Calculated properties

Ca3MnO4 (space group C2/m, monoclinic); r2SCAN+U; electron effective mass m_e* at 26° from the (001) normal: 0.67 mₑ; [10−1]-direction electron mass: 0.83 mₑ; electron effective mass along the b axis: 0.88 mₑ
RbPbVO5 (space group C2/c, monoclinic); r2SCAN meta-GGA; effective electron mass in the c direction: 0.54 mₑ; electron effective mass along the b axis: 1.1 mₑ; effective electron mass along a*: 2.9 mₑ
BaWS4 (space group P21/c); r2SCAN+rVV10; m_e* (19° from a*): 1.1 mₑ; electron effective mass along the b axis: 2.4 mₑ; effective mass of electrons at an angle of 19° to the crystallographic c axis: 4.2 mₑ
RbNaZn3O4 (space group Cm, monoclinic); r2SCAN meta-GGA; electron effective mass along the b axis: 0.28 mₑ; effective mass of electrons at an angle of 18° to the crystallographic c axis: 0.29 mₑ; m_e* (18° from a*): 0.35 mₑ
La2CoCrO6 (space group P21/c, monoclinic); r2SCAN+U; electron effective mass along a: 1.4 mₑ; electron effective mass along the b axis: 1.6 mₑ; m_e* (⊥ ab): 2.2 mₑ
Rb2Co2PtS4 (space group Fmmm, orthorhombic); r2SCAN meta-GGA; electron effective mass along a: 0.99 mₑ; effective electron mass in the c direction: 1.4 mₑ; electron effective mass along the b axis: 5.2 mₑ
C14H15BrN2O2 (space group C2, monoclinic); r2SCAN+rVV10; effective electron mass in the c direction: 8.1 mₑ; electron effective mass along the b axis: 19 mₑ
NaTlMgF6 (space group P42nm, tetragonal); r2SCAN meta-GGA; effective mass of conduction electrons within the a–b plane: 0.76 mₑ; effective electron mass in the c direction: 0.74 mₑ